DFT-r2SCAN run on Ga₄Sc₂Sr (Immm) finished: modulus of rigidity = 36.3 GPa, Young's modulus = 91.5 GPa, Poisson ratio = 0.26, mass per unit volume = 4.93 g/cm³, incompressibility K = 61.0 GPa, elastic anisotropy index Aᵁ = 2.1
DFT-r2SCAN run on Zn₂MgAs₂ (P3̄m1) finished: softest optical mode frequency at q = 0 (negative if unstable) = 75.03 1/cm
r2SCAN+rVV10 run on Y2Os (I4/mmm) finished: sliding energy barrier = 13.43 meV/Å², sliding energy barrier (higher value if there are two interlayer gaps) = 13.43 meV/Å²
r2SCAN, against HSE06's band edges run on pyrochlore calcium pyrotantalate, As interstitial finished: depth of the donor charge transition level from the CBM = 1.27 eV, acceptor charge transition level referenced to the VBM = 2.48 eV, energy separation between the deepest defect level and the nearest band edge = 1.64 eV